{"formula": "Sc2NiRhIn4", "sg": "Amm2", "xc": "DFT-r2SCAN", "calculated band gap [eV]": 0.00}
{"formula": "Ru-Pt compound Ru3Pt2", "sg": "C2/m, No. 12", "xc": "DFT-r2SCAN", "mean interband ε2 from 800 to 2500 nm": 95}
{"formula": "Ag2Y2Ba2SeS5", "sg": "Cm, No. 8", "xc": "DFT-PBEsol", "remark": "doubtful", "mean electronic relative permittivity": 7.272, "long-wavelength refractive index (mean over directions)": 2.697}
{"formula": "Ba2CuZnMn2F14", "sg": "C2/c", "xc": "r2SCAN+U", "electron density of states mass [m_e]": 11, "effective density of conduction states at 300 K [per cm³]": 8.6e+20, "distance to the next conduction band of its spin [eV]": 0.00, "distance to the conduction bottom of the other spin [eV]": 2.05, "hole mass [m_e]": 19, "hole density of states mass [m_e]": 12}
{"formula": "cubic Laves phase Ir2Zr", "xc": "DFT-r2SCAN", "shear modulus [GPa]": 133, "Young's modulus [GPa]": 341, "Poisson ratio": 0.29, "density [g/cm³]": 15.7, "hydrostatic bulk modulus [GPa]": 266, "universal anisotropy index": 0.19}
{"formula": "Cs3B13H16", "sg": "P23, No. 195", "xc": "DFT-r2SCAN", "powder d [pm/V]": 0.02, "largest d with pump and harmonic polarised alike [pm/V]": 0.03, "refractive index": 1.541, "Miller ratio [pm/V]": 0.007}
{"formula": "radium iron tantalum oxide Ra2FeTaO6", "sg": "Fm-3m, No. 225", "xc": "r2SCAN+U", "energy above hull [meV/atom]": 0.0, "density [g/cm³]": 9.36, "formation energy with spin-orbit coupling [eV/atom]": -2.886}
{"formula": "lithium indium tin oxide LiInSn2O6", "sg": "R3, No. 146", "xc": "SevenNet-0+D3(BJ) (machine-learned potential)", "bulk modulus [GPa]": 139}
{"formula": "MgRhZn2", "sg": "P4/mmm", "xc": "DFT-r2SCAN", "volume [Å³ per atom]": 14.3}
{"formula": "monoclinic BaBiO3", "sg": "C2/m", "case": "+1.5% uniaxial strain along [001]", "xc": "SCAN", "calculated smallest direct gap [eV]": 1.166}
{"formula": "rubidium zinc platinum oxide Rb2ZnPt2O6", "sg": "C2/m, No. 12", "xc": "DFT-HSE06", "calculated band gap [eV]": 3.60}
{"formula": "Ta0.63La0.37Ox glass", "xc": "r2SCAN+rVV10", "remark": "a learned potential made the glass", "Cahill-Pohl minimum thermal conductivity at 300 K [W/(m K)]": 0.73, "Cahill-Pohl minimum thermal conductivity at high temperature [W/(m K)]": 0.78, "longitudinal speed of sound [km/s]": 4.08, "transverse speed of sound [km/s]": 2.10}
{"formula": "thallium samarium tungsten oxide TlSmW2O8", "sg": "C2/c, No. 15", "xc": "DFT-r2SCAN", "electron density of states mass [m_e]": 3.2, "effective density of conduction states at 300 K [per cm³]": 1.5e+20, "distance to the next conduction band [eV]": 0.20, "hole mass [m_e]": 1.7, "hole density of states mass [m_e]": 1.6, "effective density of valence states at 300 K [per cm³]": 5.1e+19}
{"formula": "ordered Ge0.625Sn0.375", "sg": "R3m, No. 160", "xc": "DFT-PBEsol", "volume [Å³ per atom]": 27.2}
{"formula": "Y-Ni-Cu compound YNi3Cu2", "sg": "P6/mmm, No. 191", "xc": "DFT-r2SCAN", "remark": "metallic, and in good metals electrons carry most of the heat", "bulk over shear modulus": 2.25, "longitudinal sound speed [km/s]": 5.51, "transverse sound speed [km/s]": 2.91, "mean sound speed [km/s]": 3.26, "Debye temperature [K]": 406, "minimum lattice thermal conductivity [W/(m K)]": 1.1}
{"formula": "SnZrS2Se2", "sg": "Cm, No. 8", "case": "sheet, layer count 2", "xc": "r2SCAN+D3(BJ)", "cleavage energy [J/m²]": 0.31}
{"formula": "Au8Al2Sn", "sg": "C2/m", "xc": "DFT-r2SCAN", "absorption of a small sphere in water (400 to 700 nm) [μm²/μm³]": 13, "absorption of a small sphere in water (700 to 1350 nm) [μm²/μm³]": 2.9}
{"formula": "rock-salt barium monoxide", "sg": "Fm-3m, No. 225", "case": "oxygen vacancy, in the growth limit that most favours this defect", "xc": "r2SCAN with HSE06 band edges", "remark": "further charges may be stable", "formation energy with Fermi level at valence band top (charge +2) [eV]": -4.85, "formation energy with Fermi level at valence band top (charge +1) [eV]": -2.55}
{"formula": "CaV4O9", "sg": "P4/n", "xc": "r2SCAN+U", "density [g/cm³]": 3.73, "energy above competing phases [meV/atom]": 8}
{"formula": "Cs2H2Te", "sg": "C2/c, No. 15", "xc": "DFT-PBEsol", "remark": "doubtful", "hole mass (harmonic mean over directions) [m_e]": 1.793}
{"formula": "strontium gold germanide Sr5Au4Ge", "sg": "P4/mmm, No. 123", "case": "barium-on-strontium substitution (site 3 of 3), 1 in every 20 substituted", "xc": "r2SCAN+D3(BJ)", "density of states within about 0.4 eV of the Fermi level [states/eV per atom]": 0.543}
{"formula": "FrBrCl2", "sg": "R-3m, No. 166", "xc": "r2SCAN+rVV10", "mean Bader charge (Fr) [e]": 0.89, "mean Bader charge (Br) [e]": 0.10, "mean Bader charge (Cl) [e]": -0.50}
{"formula": "SnHgAg2Te2Se2", "sg": "C2, No. 5", "xc": "r2SCAN + spin-orbit coupling", "remark": "The undoped crystal's own electrons and holes change the coefficient by 10 μV/K or more up to 10¹⁹ per cm³ at 300 K, up to 10¹⁹ at 600 K and up to 10²⁰ at 900 K, and the second set's often at heavier doping and lower temperature too. Those values, of which some even have their sign reversed, hang on the gap, and on giving electrons and holes the same relaxation time. r2SCAN usually makes a gap too narrow. HSE06 gives these bands a gap of 0.32 eV", "undoped Seebeck coefficient (300 K) [μV/K]": -96, "undoped Seebeck coefficient (600 K) [μV/K]": -83, "undoped Seebeck coefficient (900 K) [μV/K]": -91}
{"formula": "GaAgTe2O8", "sg": "C2/m, No. 12", "xc": "MACE-MPA-0 (machine-learned potential)", "remark": "without LO-TO splitting", "highest zone-center phonon frequency [cm⁻¹]": 762}
{"formula": "Sc4Ir2PdGa", "sg": "R-3m", "xc": "DFT-r2SCAN", "bulk modulus [GPa]": 138}
{"formula": "Ru8VTi2ScGe3As", "sg": "P4/mmm, No. 123", "xc": "DFT-r2SCAN", "density [g/cm³]": 9.68, "energy above competing phases [meV/atom]": 56, "cohesive energy [eV/atom]": 5.82, "states at Fermi level [per eV per atom]": 0.05}
{"formula": "Y-Mg-Cu compound YMg4Cu2", "sg": "Cmmm, No. 65", "xc": "DFT-r2SCAN", "permittivity at 633 nm (ε1)": -12, "permittivity at 633 nm (ε2)": 14}
{"formula": "Ta-Co-Al compound Ta2Co3Al", "sg": "R-3m, No. 166", "xc": "DFT-r2SCAN", "shear modulus [GPa]": 104, "Young's modulus [GPa]": 266}
{"formula": "lead zinc sulfide Pb3ZnS4", "sg": "P4/mmm, No. 123", "xc": "DFT-HSE06", "calculated smallest direct gap [eV]": 0.793}
{"formula": "lanthanum palladium selenide La5PdSe8", "sg": "I-4, No. 82", "xc": "r2SCAN+rVV10", "electrons per atom (filled shells, La 5d)": 1.8, "electrons per atom (filled shells, La 4f)": 0.2, "band centre from the valence band top (filled shells, La 4f) [eV]": -1.77, "electrons per atom (filled shells, Pd 4d)": 9.2, "band centre from the valence band top (filled shells, Pd 4d) [eV]": -1.33, "electrons per atom (filled shells, Se 4p)": 4.6}
{"formula": "Cd4OS3", "sg": "Pmn2_1, No. 31", "case": "at a temperature of 300 K", "xc": "DFT-r2SCAN", "lattice thermal conductivity [W/(m K)]": 5.3, "isotopically pure lattice thermal conductivity [W/(m K)]": 5.4, "lattice thermal conductivity in 100 nm grains [W/(m K)]": 2.9, "lattice thermal diffusivity [mm²/s]": 3.2, "isochoric heat capacity [MJ/(m³ K)]": 1.66, "heat capacity weighted anharmonic linewidth percent of frequency": 1.1}
{"formula": "Cu2ZnSiSe0.417S3.583", "sg": "Pmn2_1, No. 31", "case": "random alloy", "xc": "DFT-HSE06", "calculated band gap with spin-orbit coupling [eV]": 2.55, "calculated gap bowing [eV]": 0.10}